DFT results

r2SCAN+rVV10 gives PtCuSe₂ (Pmmm) a unit-cell volume of 84.28 Å³ and a number of formula units Z of 1.

MACE-MPA-0 (machine-learned potential) gives trigonal BaSi₂ a volume of the conventional unit cell of 77.06 Å³, a number of atoms in the cell of 3 and a volume per atom of 25.69 Å³.

HSE06 predicts that Ba₄SeSTe₂ (Pmm2) has a volume of the conventional unit cell of 312.5 Å³ and a number of formula units Z of 1.

PBEsol predicts that Ga₂Al₂SbAs₃ (Pmm2) has a volume of the conventional unit cell of 193.7 Å³ and a number of formula units Z of 1.

PBE+D3(BJ) predicts that TaPtAs2Cl2 (Pm) has a volume of the conventional unit cell of 124.1 Å³ and a number of formula units Z of 1.

PBEsol+U+D4 predicts that USrBa₂O₆ (R3̄) has a volume of the unit cell (hexagonal axes) of 506.3 Å³ and a number of atoms in the cell of 30.

r2SCAN predicts that In₈AuNi₃ (Pm3̄m) has a volume of the unit cell of 247.5 Å³ and a number of formula units Z of 1.

PBEsol predicts that Y₄O₄TeSe (Cmmm) has a unit cell volume (20 atoms) of 358.5 Å³.

PBE+D3(BJ) predicts that InGaSSe (R3m) has a cell volume V (hexagonal axes) of 303.2 Å³ and a number of formula units Z of 3.

r2SCAN predicts that Zn₃KCs₄F₁₂ (Im3̄m) has a cell volume of 664.8 Å³, a number of formula units Z of 2 and a volume per atom of 16.62 Å³.

PET-MAD-S 1.6 (machine-learned potential) gives Zr₂CN (P4/mmm) a unit-cell volume (Z = 1) of 50.41 Å³.

r2SCAN+U predicts that Fe₂Mn₂O₅ (Cmcm) has a volume of the unit cell (Z = 4) of 373.3 Å³ and a volume per atom of 10.37 Å³.

r2SCAN predicts that CuGeAsTe (Pca2₁) has a unit cell volume (16 atoms) of 388.8 Å³.

r2SCAN gives CuLaO₂ (P4/nmm) a volume of the conventional unit cell of 112.3 Å³, a number of formula units Z of 2 and a volume per atom of 14.04 Å³.

SCAN+rVV10 predicts that Cd2HgSeTe2 (P1) has a conventional cell volume of 193.0 Å³ and a number of atoms in the cell of 6.

HSE06 predicts that RuMg₂H₆ (Fm3̄m) has a unit-cell volume of 284.5 Å³, a number of atoms in the cell of 36 and a volume per atom of 7.903 Å³.